r2SCAN+U run on rhombohedral TlBi2NiO6 [R3] finished: mean Bader charge (Tl) = 1.55 e, mean Bader charge (Bi) = 2.04 e, mean Bader charge (Ni) = 1.35 e, mean Bader charge (O) = -1.16 e